[hybrid DFT (HSE06)] C₁₂H₁₃ClN₂O₄ (P2₁): theoretical Eg = 3.87 eV
[r2SCAN+rVV10 shifted to the HSE06 gap] Rb₃Np₃ZrS₈ (R3̄m): theoretical energy difference ΔE (absorption onset minus band gap) = 0.12 eV, direct absorption onset at α = 10 μm⁻¹ = 1.61 eV, direct optical absorption coefficient α at λ = 589 nm = 19 per μm, ideal solar cell efficiency for a 0.5 μm thick absorber with direct absorption only = 27.4 %
[r2SCAN+U] NaFeO2 (Pna21): mean force-constant self-term for Na = 62 N/m, mean force-constant self-term for Fe = 347 N/m, mean force-constant self-term for O = 202 N/m
[DFT (r2SCAN)] MnCu₈Zn₆ (R3̄): Mn 3d PDOS at EF (states/eV/Mn atom) = 0.47, Cu 3d PDOS at EF (states/eV/Cu atom) = 0.092, Zn 3d PDOS at EF (states/eV/Zn atom) = 0.006
[r2SCAN+rVV10] SnW₂Se₆ (P3): net magnetization = 0.00 μ_B/atom
[r2SCAN+rVV10 with HSE06 band edges] vanadium(V) oxide (V₂O₅) (Cmcm), H in an interstitial position (Hᵢ) (remark: further charges may be stable): (+1/0) thermodynamic transition level above the valence band edge = 2.98 eV, (+1/0) thermodynamic transition level below the conduction band edge = 0.72 eV
[DFT (r2SCAN)] MgPd5Zn4 (P4/mmm) (remark: metallic, and in good metals electrons carry most of the heat): Pugh's ratio B/G = 2.66, longitudinal wave velocity = 4.79 km s⁻¹, shear-wave speed cs = 2.40 km s⁻¹, average sound velocity = 2.69 km s⁻¹, TD = 330 K, lower limit of lattice thermal conductivity = 0.91 W/m-K
[DFT (r2SCAN)] YAl₅ (P6₃22): distance between nearest aluminum atoms = 2.67 Å, nearest-neighbour bond length d(Y–Al) = 3.15 Å